Task: estimate the r²SCAN with spin–orbit coupling result for n-type conduction in BaLaAlO<sub>4</sub> (space group P2<sub>1</sub>2<sub>1</sub>2<sub>1</sub>).
Answer: Seebeck coefficient at 900 K and a carrier concentration of 1e+18 cm⁻³ -780 uV/K, Seebeck coefficient at 900 K and a carrier concentration of 1e+19 cm⁻³ -582 uV/K, Seebeck coefficient at 900 K and a carrier concentration of 1e+20 cm⁻³ -384 uV/K and Seebeck coefficient at 900 K and a carrier concentration of 1e+21 cm⁻³ -192 uV/K

Task: estimate the r²SCAN+U+rVV10 result for Hg<sub>3</sub>VS<sub>2</sub>F<sub>6</sub> (space group C2/m).
Answer: average volume per atom 17.1 Å³ per atom

Task: estimate the r²SCAN+rVV10 result for NiCoTe<sub>2</sub> (space group Ibam).
Answer: ⟨V<sub>Bader</sub>⟩(Ni) 13.0 Å^3, ⟨V<sub>Bader</sub>⟩(Co) 12.8 Å^3 and ⟨V<sub>Bader</sub>⟩(Te) 30.1 Å^3

Q: What does r²SCAN+U give for double perovskite Ba<sub>2</sub>NiWO<sub>6</sub> (calculated at 600 K)?
A: The force from third-order IFCs as % of that from second-order IFCs at classical thermal displacements is 22, the percentage share of four-phonon interactions in the scattering of heat-conducting phonons is 13 and the percentage of κ<sub>lat</sub> carried by phonon coherences is 12.

Task: estimate the r²SCAN and r²SCAN+rVV10 result for alpha-HIO<sub>3</sub> (remark: signs depend on the cell's orientation).
Answer: ionic contribution to the electro-optic coefficient r<sub>52</sub> -5.28 pm/V, ionic contribution to the electro-optic coefficient r<sub>63</sub> -4.48 pm/V and ionic contribution to the electro-optic coefficient r<sub>41</sub> -3.72 pm/V

Task: estimate the r²SCAN result for CeNF (space group P4/nmm).
Answer: n(Ce 5d) per atom summed over filled states 1.6, occupied Ce 5d band center relative to the valence band maximum -3.34 eV, n(Ce 4f) per atom summed over filled states 0.9, occupied Ce 4f band center relative to the valence band maximum -1.11 eV, n(N 2p) per atom summed over filled states 3.7 and occupied N 2p band center relative to the valence band maximum -1.52 eV

Task: estimate the r²SCAN+D3(BJ) result for a tungsten dopant on a niobium site (W<sub>Nb</sub>) in Zr<sub>4</sub>NbC<sub>5</sub> (space group I4/mmm) (sublattice concentration 1/5).
Answer: D(E) averaged from about 0.4 eV below to about 0.4 eV above E<sub>F</sub> 0.221 states/eV per atom

Task: estimate the HSE06 result for ZnMnTeSe (space group R3m).
Answer: computed smallest direct gap 2.65 eV and computed E<sub>gap</sub> with SO coupling 2.42 eV

Task: estimate the HSE06 result for the Ca<sub>2</sub>BiO<sub>4</sub> (111) surface (space group Fd-3m) (terminated by half a layer of Ca, with Bi beneath, from the bulk band edges).
Answer: VBM depth below vacuum 4.00 eV

Q: What does r²SCAN+rVV10 and r²SCAN give for SrAu<sub>2</sub>SiSe<sub>4</sub> (space group I222)?
A: The frequency of the strongest IR mode is 380 cm⁻¹, the maximum IR mode intensity is 483 km/mol, the sum of infrared (IR) band intensities is 1344 km/mol and the max. polar LO freq. is 420 cm⁻¹.

Task: estimate the r²SCAN with HSE06 band edges result for a lithium dopant on a strontium site (Li<sub>Sr</sub>) in Sr<sub>2</sub>Ti<sub>3</sub>O<sub>8</sub> (space group C2/m).
Answer: (+1/-1) CTL above the VBM 1.16 eV and (+1/-1) CTL below the CBM 3.34 eV

Q: What does r²SCAN+rVV10 give for amorphous Ge7Te74Se19 (remark: a learned potential made the glass)?
A: The mass density ρ<sub>m</sub> is 5.402 g/cc, the Young's modulus (Y) is 18.285 GPa, the mean coordination number is 2.310, the avg. bond length is 2.707 Å and the formation energy per atom (E<sub>form</sub>) is 0.069 eV atom⁻¹.

Task: estimate the vdW-DF3-opt2 result for PbF<sub>2</sub> (space group Fm-3m).
Answer: unit-cell parameter a 5.937 Å
As measured, it has a = 5.951 Å (cubic, single crystal).

Task: estimate the r²SCAN result for Ca6Ag5Bi (space group Immm).
Answer: second-order elastic constant C<sub>11</sub> 70.8 GPa, second-order elastic constant C<sub>12</sub> 30.7 GPa, second-order elastic constant C<sub>13</sub> 23.0 GPa, second-order elastic constant C<sub>22</sub> 67.5 GPa, second-order elastic constant C<sub>23</sub> 25.2 GPa and second-order elastic constant C<sub>33</sub> 68.7 GPa

Q: What does PBE0 give for Mg on Ga's site next to Zn on Ga's site in β-Ga2O3 (space group C2/m) (remark: the host may rearrange around Mg_Ga–Zn_Ga(+1))?
A: The (+1/0) CTL above the VBM is 1.07 eV.

Q: What does r²SCAN give for Sr<sub>2</sub>SnS<sub>5</sub> (space group P2<sub>1</sub>2<sub>1</sub>2)?
A: The DOS effective mass m<sub>d</sub>* of the conduction band is 0.40 m_e, the 300 K effective density of conduction-band states N<sub>C</sub> is 6.4e+18 cm⁻³, the energy separation to the next conduction band is 0.27 eV, the hole effective mass is 3.9 m_e, the valence-band density-of-states effective mass is 4.0 m_e and the N<sub>v</sub> at 300 K is 2e+20 cm⁻³.

Q: What does GGA-PBEsol give for a neutral Na vacancy (V_Na) (site 2 of 2) in RbK3Na2As2 (space group P3m1) (32-atom cell, from the pure elements)?
A: The energy of formation is 1.26 eV.

Task: estimate the r²SCAN result for MgCoCrS<sub>4</sub> (space group Imma) (temperature: 300).
Answer: Γ<sub>4ph</sub>/Γ<sub>total</sub> of heat-carrying phonons at 300 K (r2SCAN, BTE) 4.1 % and phonon MFP at 50% of cumulative κ<sub>L</sub> at 300 K from the Boltzmann transport equation with r2SCAN 130.0 nm

Task: estimate the r²SCAN+rVV10 result for La6Ge2PTe3 (space group C2/m).
Answer: optical absorption per unit volume of a small spherical particle in water between 400 and 700 nm 12 μm²/μm³ and optical absorption per unit volume of a small spherical particle in water between 700 and 1350 nm 6.3 μm²/μm³

Task: estimate the r²SCAN with HSE06 band edges result for Mg on Y's site in A-type Y2O3 (space group P-3m1) (in the growth that favours it most) (remark: further charges may be stable).
Answer: E<sub>form</sub> at the VBM (q = +1) 1.54 eV, E<sub>form</sub> at the VBM (q = 0) 1.85 eV and E<sub>form</sub> at the VBM (q = -1) 2.86 eV

Task: estimate the r²SCAN result for a chemically disordered alloy of Cd<sub>0.875</sub>Zn<sub>0.125</sub>GeP<sub>2</sub> (space group I-42d).
Answer: mixing energy per atom (ΔE<sub>mix</sub>) 4.9 meV/atom, enthalpic interaction parameter 0.179 eV per shared site, mass per unit volume 4.52 g/cc and excess volume relative to Vegard's law 0.0 %

Q: What does r²SCAN give for SrNi<sub>6</sub>Ga<sub>4</sub> (space group P-6m2)?
A: The ⟨V<sub>Bader</sub>⟩(Sr) is 16.5 Å^3, the ⟨V<sub>Bader</sub>⟩(Ni) is 13.6 Å^3 and the ⟨V<sub>Bader</sub>⟩(Ga) is 14.0 Å^3.

Task: estimate the r²SCAN result for SrIr<sub>6</sub>Ge<sub>3</sub>Si (space group P-6m2).
Answer: Sr 4d projected DOS at the Fermi level (states/eV per Sr atom) 0.19, Ir 5d projected DOS at the Fermi level (states/eV per Ir atom) 0.38, Ge 4s projected DOS at the Fermi level (states/eV per Ge atom) 0.027, Ge 4p projected DOS at the Fermi level (states/eV per Ge atom) 0.13 and Si 3p projected DOS at the Fermi level (states/eV per Si atom) 0.10

Task: estimate the r²SCAN+rVV10 result for CH<sub>6</sub>LiN<sub>5</sub>O<sub>5</sub> (space group P2<sub>1</sub>/c).
Answer: first-neighbor distance r(O–H) 0.98 Å, first-neighbor distance r(O–N) 1.22 Å, first-neighbor distance r(C–N) 1.32 Å, nearest-neighbour N–N distance 1.32 Å and first-neighbor distance r(Li–O) 1.91 Å